Calculated properties

With r2SCAN shifted to the HSE06 gap+SOC, we obtain for the cesium sodium platinum fluoride CsNaPtF6 (space group P312) a refractive index in the long-wavelength limit of 1.47, an ε_∞ of 2.18, a n at 589 nm of 1.49, a zero-frequency electronic birefringence Δn(0) of 0.003, a refractive-index anisotropy at 589 nm of 0.004 and a ν_d of 54.
With r2SCAN meta-GGA, we obtain for the Y-Ni-Cu-Ga compound Y2NiCu3Ga4 (space group P-4m2) a calculated bandgap energy of 0.00 eV.
With TPSS, we obtain for Fe2Al3Ga (space group C2) a formation energy per atom of -0.29 eV atom⁻¹.
With r2SCAN+rVV10, we obtain for the Y-Ru compound Y3Ru2 (space group I4/mmm) an elastic stiffness constant C11 of 185 GPa, an elastic stiffness constant C12 of 35.5 GPa, an elastic stiffness constant C13 of 47.1 GPa, an elastic stiffness constant C33 of 98.1 GPa, an elastic stiffness constant C44 of 29.1 GPa and an elastic stiffness constant C66 of 27.0 GPa.
Calculations on BaYCuS3 (space group Cmcm) with r2SCAN meta-GGA yield a hole Fröhlich coupling constant of 2.0 and an electron polaron coupling constant α of 1.6.
With r2SCAN meta-GGA, we obtain for CuV4O11 (space group Cm) a Curie temperature (Tc) of 3.3 K, a mean-field ordering temperature of 13 K, a Θ_CW of 13 K and an energy span of the magnon dispersion of 13 meV.
With r2SCAN+rVV10, we obtain for C11H19NO (space group P21) a m_e* of 3.60 mₑ.
With r2SCAN+rVV10, we obtain for Al2SnSe4 (space group Cccm) an energy above the convex hull of 27 meV atom⁻¹, a cohesive energy E_c of 3.94 eV atom⁻¹, a density ρ of 4.56 g/cc and a formation energy with SOC of -0.821 eV atom⁻¹.
With r2SCAN meta-GGA, we obtain for the Sc-Mg-Ni compound ScMg2Ni (space group I4/mmm) a shear modulus of 26.7 GPa, a modulus of elasticity in tension of 69.6 GPa, a Poisson's coefficient ν of 0.30, a density ρ of 3.36 g/cc, a bulk modulus of 53.9 GPa and an A^U of 4.5.
With r2SCAN meta-GGA, we obtain for Rh10GeAs4 (space group R-3m) an optical dielectric constant (real part, 633 nm) of 0.51 and an absorptive part ε_2 of the complex permittivity for 633 nm light of 15.
With r2SCAN meta-GGA, we obtain for the Ni-Au-Zn compound NiAu6Zn5 (space group Immm) a N(E_F) with SOC of 0.35 per eV per atom.
Calculations on yttrium scandate (space group R-3) with HSE06 hybrid DFT yield a calculated bandgap energy of 6.21 eV. As measured, YScO3 (amorphous) has a band gap of 6.0 eV (film).
Calculations on the barium lanthanum gallium germanide BaLaGa2Ge2 (space group P-3m1) with r2SCAN meta-GGA yield a calculated bandgap energy of 0.00 eV.
With r2SCAN+rVV10 with HSE06 band edges, we obtain for a tetragonal CdZnTe2(100) [zincblende (110)]/monoclinic AlNbO4(001) stack a barrier height for holes going from the film to the substrate of 3.52 eV and a barrier height for electrons going from the substrate to the film of -0.0680 eV.
Calculations on Sr6SeS5 (space group C2/m) with r2SCAN+rVV10 shifted to the HSE06 gap yield a refractive index in the long-wavelength limit of 2.09, an ε_∞ of 4.38, a n at 589 nm of 2.17, a zero-frequency electronic birefringence Δn(0) of 0.000, a refractive-index anisotropy at 589 nm of 0.000 and a ν_d of 18.
Calculations on Fd-3m ZnAl2O4(111) on P3121 GeO2(10-10) with r2SCAN+rVV10 with HSE06 band edges yield a barrier height for electrons going from the substrate to the film of 1.36 eV.